DFT results

At the r²SCAN level, monoclinic La₈Ga₂Sb (C2/m, #12) shows a states at Fermi level with spin-orbit coupling of 0.96 per eV per atom. At the r²SCAN+rVV10 level, orthorhombic La₃Cu₂Te₇ (Ama2, #40) shows a states at Fermi level with spin-orbit coupling of 0.08 per eV per atom. According to r²SCAN, tetragonal La₂Pd₂Pt₄P (I4/mmm, #139) has a states at Fermi level with spin-orbit coupling of 0.37 per eV per atom. At the r²SCAN level, tetragonal Fe₃Pt₄Ag (P4/mmm, #123) shows a states at Fermi level with spin-orbit coupling of 0.60 per eV per atom.